Zr4Zn2S (C2/m), (100) surface, 4.4 Å film | vdW-DF3-opt2 | workfunction 3.8 eV
Ca4SiN4 (P2_1/c), n-type carriers | HSE06+SOC | Seebeck coefficient at 600 K and a carrier concentration of 1e+18 cm⁻³ -500 μV/K | Seebeck coefficient at 600 K and a carrier concentration of 1e+19 cm⁻³ -305 μV/K | Seebeck coefficient at 600 K and a carrier concentration of 1e+20 cm⁻³ -132 μV/K